- LiLa₂Pt₄Ge₃ in P4̄m2: r2SCAN unscreened Drude plasma frequency ħω_p 3.75 eV, lowest principal unscreened plasma frequency 2.51 eV, ħω of the lowest plasmon 13.16 eV, localized surface plasmon resonance quality factor −ε1/ε2 at 633 nm 0.08, percentage of solar radiation absorbed by an opaque slab 46 %, visible light transmittance of a 10 nm film 40 %